DFT results

FeSi-type AuBe by DFT (r2SCAN) → beryllium electric field gradient (Vzz) -0.15 ×10²¹ V/m², Be quadrupolar asymmetry parameter ηQ 0.00, magnitude of CQ(Be) 0.189 MHz, highest ν_NQR(Be) 0.095 MHz
Ba2 S4 Sr1 Y1 (space group P2/m) by r2SCAN+rVV10 → strontium electric field gradient (Vzz) 2.51 ×10²¹ V/m², Sr quadrupolar asymmetry parameter ηQ 0.52, magnitude of CQ(Sr) 18.5 MHz, highest ν_NQR(Sr) 3.02 MHz, yttrium electric field gradient (Vzz) 1.86 ×10²¹ V/m², Y quadrupolar asymmetry parameter ηQ 0.64
C7H8N2S (space group P21/c) by r2SCAN+rVV10 → sulfur electric field gradient (Vzz) 21.6 ×10²¹ V/m², S quadrupolar asymmetry parameter ηQ 0.37, magnitude of CQ(S) 36.2 MHz, highest ν_NQR(S) 18.5 MHz
Mn2 O7 Zn3 (space group Cmc21) by r2SCAN+U → manganese electric field gradient (Vzz) 1.54 ×10²¹ V/m², Mn quadrupolar asymmetry parameter ηQ 0.42, magnitude of CQ(Mn) 12.3 MHz, highest ν_NQR(Mn) 3.56 MHz
Ba3LaO4 (space group Pmn21) by DFT (r2SCAN) → lanthanum electric field gradient (Vzz) 10.9 ×10²¹ V/m², La quadrupolar asymmetry parameter ηQ 0.72, magnitude of CQ(La) 54.2 MHz, highest ν_NQR(La) 11.0 MHz
ordered CuTe0.25Se0.25S0.5 (space group I-4) by DFT (r2SCAN) → selenium electric field gradient (Vzz) 5.02 ×10²¹ V/m², Se quadrupolar asymmetry parameter ηQ 0.00
Ag1 Sn5 (space group Cmmm) by DFT (r2SCAN) → silver electric field gradient (Vzz) 3.83 ×10²¹ V/m², Ag quadrupolar asymmetry parameter ηQ 0.31
KAlP4O12 (space group C2/m) by DFT (r2SCAN) → potassium electric field gradient (Vzz) 0.94 ×10²¹ V/m², K quadrupolar asymmetry parameter ηQ 0.70, magnitude of CQ(K) 1.36 MHz, highest ν_NQR(K) 0.737 MHz, aluminum electric field gradient (Vzz) -1.00 ×10²¹ V/m², Al quadrupolar asymmetry parameter ηQ 0.55
Cl5 Mn1 Tl3 (space group I4/mcm) by r2SCAN+U+rVV10 → manganese electric field gradient (Vzz) -1.40 ×10²¹ V/m², Mn quadrupolar asymmetry parameter ηQ 0.00, magnitude of CQ(Mn) 11.2 MHz, highest ν_NQR(Mn) 3.35 MHz
Mg4 Pt15 Sn1 (space group P4/mmm) by DFT (r2SCAN) → tin electric field gradient (Vzz) 2.60 ×10²¹ V/m², Sn quadrupolar asymmetry parameter ηQ 0.00
Ba2Ag2ZnO2Se2 (space group I4/mmm) by DFT (r2SCAN) → silver electric field gradient (Vzz) -1.68 ×10²¹ V/m², Ag quadrupolar asymmetry parameter ηQ 0.00, barium electric field gradient (Vzz) 0.34 ×10²¹ V/m², Ba quadrupolar asymmetry parameter ηQ 0.00, magnitude of CQ(Ba) 1.94 MHz, highest ν_NQR(Ba) 0.971 MHz
Ag2 Y1 Zn1 (space group Cmcm) by DFT (r2SCAN) → yttrium electric field gradient (Vzz) -3.82 ×10²¹ V/m², Y quadrupolar asymmetry parameter ηQ 0.10, zinc electric field gradient (Vzz) 4.60 ×10²¹ V/m², Zn quadrupolar asymmetry parameter ηQ 0.20, magnitude of CQ(Zn) 13.6 MHz, highest ν_NQR(Zn) 4.04 MHz